Calculated properties

[DFT (PBEsol)] Cr2Co [Fd-3m, #227], -1.5% (111) biaxial strain (remark: without LO-TO splitting): highest-frequency Γ mode without LO–TO splitting = 370 1/cm
[r2SCAN+SOC] Cs2Ca2H2Cl3F [Cmcm]: ΔE vs. Fmmm order = -1.948 meV atom⁻¹
[r2SCAN meta-GGA] BaZnO2 [Cmcm], +2% biaxial strain in the (010) plane: lowest optical-branch frequency at the BZ center (negative for an imaginary mode) = 76.01 1/cm, mean clamped-ion dielectric constant = 4.122, long-wavelength refractive index n_∞ averaged over polarisation directions = 2.030
[r2SCAN meta-GGA] YPtGe [Pnma], (100) surface, ending in half a plane of Y over Ge, Pt, Pt, Ge and 2 Y: perpendicular relaxation of the outermost yttrium atoms away from the slab's central plane = -0.32 angstrom
[PET-OMat-S (machine-learned potential)] BaSc2Mg [Fm-3m] (remark: without LO-TO splitting): highest-frequency Γ mode without LO–TO splitting = 165 1/cm
[AM05] ZnInAlTe4 [I-4, #82] (remark: doubtful: it includes the strain energy of another functional's geometry): heat of formation = -0.34 eV atom⁻¹
[r2SCAN meta-GGA] ScHfTi2P2 [I4mm, #107]: calculated VBM–CBM gap = 0.00 eV
[r2SCAN meta-GGA] Ti5GaTe2 [I4/mcm, #140]: magnetic moment = 0.07 μB per atom